First-principles data

Crystal	Space group	Method	L* (CIELAB colour)	CIELAB a*	Colour coordinate b*	CIELAB chroma
WMoC	P2_1/c	r2SCAN meta-GGA	78	1	-2	2
FeRh4PdGa2	P4/mmm	r2SCAN meta-GGA	81	-1	0.00	1